Calculated properties

SrPdGe3 (I4mm) / r2SCAN+rVV10 / formation energy -0.6 eV atom⁻¹
TiCuSi (I4/mmm) / r2SCAN / ρ 5.63 g/cm^3 / E<sub>hull</sub> (compound itself excluded from the hull) 8 meV atom⁻¹ / E<sub>coh</sub> 4.98 eV atom⁻¹ / density of states at the Fermi energy 0.33 per eV per atom